DFT results

With r²SCAN with HSE06 band edges, we obtain for v_Sc in calcite-type scandium borate (at the allowed chemical potentials that minimize its formation energy) a formation energy with Fermi level in mid gap of 2.80 eV.
Calculations on Bi12NbO20 (I23) with r2SCAN yield a shear modulus of 29.9 GPa, a Young's modulus of 75.8 GPa, a Poisson ratio of 0.27, a density of 8.84 g/cm³, a hydrostatic bulk modulus of 54.2 GPa and a universal anisotropy index of 0.32.
With r²SCAN+U, we obtain for CaMn2Fe14O24 (Cm) a volume of 11 Å³/atom.
Calculations on Sn₂Si₂CGe₃ (Amm2) (P = 2 GPa) with r2SCAN (remark: without LO-TO splitting) yield a highest zone-center phonon of 537 cm-1.
With r2SCAN, we obtain for RuIrGaGe (F-43m) a plasma frequency of 4.14 eV, a rms Fermi velocity of 8.76 ×10⁵ m/s and a resistivity times mean free path of 27.5 ×10⁻¹⁶ Ω m².
Calculations on Bi₂CoSnO₆ (P2₁/c) with r²SCAN+U yield a magnetic moment of 0.0 μB/atom.
Calculations on electrons in Sb2Se2S (R-3m) with HSE06 with spin–orbit coupling yield a highest power factor over relaxation time (with a coefficient of at least 100 microvolt per K, 300 K) of 1.3 ×10¹⁰ W/(m K² s) and a highest power factor over relaxation time (with a coefficient of at least 100 microvolt per K, 600 K) of 5.6 ×10¹⁰ W/(m K² s).
With PBEsol with spin–orbit coupling, we obtain for L10 PtZn (P4/mmm) a plasma energy of 7.1 eV, a root mean square Fermi speed of 1.10 ×10⁶ m/s, a states of both spins at Fermi level of 0.22 per eV per atom, an electron phonon coupling lambda of 0.15, a transport electron phonon coupling of 0.16 and a phonon energy below which half of the transport coupling lies of 12 meV.